* Fe5Ni2 intermetallic in C2/m: r2SCAN volume of the unit cell (Z = 2) 162.1 Å³, volume per atom 11.58 Å³
* Ag2ZnO2 in P21/c: vdW-DF-cx volume of the unit cell (Z = 4) 281.3 Å³